Calculated properties

With r²SCAN+rVV10, we obtain for monoclinic manganous acid (Cm) a unit cell volume of 194.2 Å³, a number of formula units Z of 4 and a volume per atom of 8.090 Å³.